r2SCAN + SOC run on orthorhombic Fe3Co in Cmmm finished: total spin magnetisation (μ₀M_spin) = 2.50 T [measured: Fe3Co (phase not stated): saturation magnetisation = 2.504 T (298 K)]
r2SCAN + SOC run on Hf3Ni12Zn in P4/mmm finished: total spin magnetisation (μ₀M_spin) = 0.07 T